Simulation summary

Compound; Theory; Result
CaCN₂ (011̄2) (R3̄m) on MgSiN₂ (010) (Pna2₁); r2SCAN+rVV10 with HSE06 band edges; "Ev(CaCN₂) - Ev(MgSiN₂) 0.748 eV; Ec(CaCN₂) - Ec(MgSiN₂) 0.0137 eV"
CaSO₄ (100) (Cmcm) on Ge₂As₂Te₅ (0001) (P3̄m1); r2SCAN+rVV10 with HSE06 band edges; "Ev(CaSO₄) - Ev(Ge₂As₂Te₅) -4.00 eV; Ec(CaSO₄) - Ec(Ge₂As₂Te₅) 3.77 eV"
ZnPdF₆ (011̄2) (R3̄) on ZrO₂ (001) (P4₂/nmc); r2SCAN+rVV10 with HSE06 band edges; "Ev(ZnPdF₆) - Ev(ZrO₂) -1.35 eV; Ec(ZnPdF₆) - Ec(ZrO₂) -3.14 eV"
La₂O₂Se (011̄1) (P3̄m1) on CaSnO₃ (011̄2) (R3̄); r2SCAN+rVV10 with HSE06 band edges; "Ev(La₂O₂Se) - Ev(CaSnO₃) 1.91 eV; Ec(La₂O₂Se) - Ec(CaSnO₃) 0.367 eV"